First-principles data

## tetragonal CuMnAs (001)/cubic SrTiO3 (100) stack
r2SCAN+rVV10 with HSE06 band edges results
remark: this method failed a lab check: a barrier's change between two metals on one substrate
electron barrier: 0.275 eV
hole barrier: 3.06 eV